{"formula": "FeV2C2", "sg": "I4/mmm", "case": "double counting: fixed, bands: pbesol, kelvin: 600", "xc": "PBEsol+DMFT at 600 K with a fixed double counting", "magnetic-ion character at the poorer band edge in DMFT, set to 0 if gapless or if a wide band determines the gap [%]": 0.00}
{"formula": "VTaS6", "sg": "P-1", "case": "double counting: fixed, bands: pbesol, kelvin: 600", "xc": "PBEsol+DMFT at 600 K with a fixed double counting", "magnetic-ion character at the poorer band edge in DMFT, set to 0 if gapless or if a wide band determines the gap [%]": 0.00}